Simulation summary

We ran DFT-r2SCAN on Ca2Ag3La [No. 123] and found that its volume of the unit cell is 155.8 Å³ and its number of atoms in the cell is 6. When Fe3NiC [No. 221] is calculated with DFT-PBEsol, the volume of the unit cell (Z = 1) is 50.38 Å³. When Lu15GaO16Se8 [No. 8] is calculated with r²SCANh, the volume of the unit cell (Z = 2) is 1284 Å³. When TiMo2TaSe8 [No. 187] is calculated with rev-vdW-DF2, the volume of the unit cell (Z = 1) is 255.0 Å³. When HfNb2N3 [No. 164] is calculated with DFT-PBEsol, the volume of the unit cell (6 atoms) is 64.56 Å³. We ran DFT-PBEsol on orthorhombic CaTiO3 and found that its volume of the unit cell (Z = 4) is 219.6 Å³. When BiPt6O8 [No. 200] is calculated with DFT-r2SCAN, the volume of the unit cell is 192.6 Å³, the number of formula units Z is 1 and the volume per atom is 12.84 Å³. We ran PET-OMat-S (machine-learned potential) on Al2Ni3In [No. 166] and found that its volume of the unit cell (hexagonal axes, 18 atoms) is 258.6 Å³ and its volume per atom is 14.37 Å³. We ran DFT-r2SCAN on Rb2Br3ClF2 [No. 99] and found that its volume of the unit cell is 231.0 Å³ and its number of formula units Z is 1. When ZnCdVN3 [No. 8] is calculated with DFT-PBEsol, the volume of the unit cell is 605.1 Å³ and the number of formula units Z is 8. We ran DFT-HSE06 on Ta5W4Ni [No. 123] and found that its volume of the unit cell is 163.2 Å³, its number of formula units Z is 1 and its volume per atom is 16.32 Å³. When Ni2PdSi2 [No. 127] is calculated with GAM, the volume of the unit cell is 116.0 Å³ and the number of atoms in the cell is 10.